Calculated properties

compound & space group & functional & magnetization M [μB per atom] \\
\hline
Y$_{5}$Co$_{2}$Ag & I4/mcm & r2SCAN meta-GGA & 0.01 \\
mercury tungstate & C2/c & r2SCAN+rVV10 & 0.00 \\
Rb2Cu2USe4 & C2/m & r2SCAN+rVV10 & 0.00 \\
MnNbO3 & P-1 & r2SCAN+U & 0.00 \\